Simulation summary

formula	symmetry	method	Seebeck coefficient S at room temperature and zero doping for a scattering rate proportional to the density of states [μV K⁻¹]	Seebeck coefficient α with DOS-proportional scattering at an n-type carrier density of 10²⁰ cm⁻³ and 300 K [μV K⁻¹]	Seebeck coefficient at room temperature and a hole concentration of 10²⁰ cm⁻³ (scattering rate proportional to the DOS) [μV K⁻¹]
hafnium monosulfide (HfS)	I41md	Boltzmann transport with scattering in proportion to the density of states (r2SCAN's bands fitted to HSE06's, with spin-orbit coupling)	271	-72	-5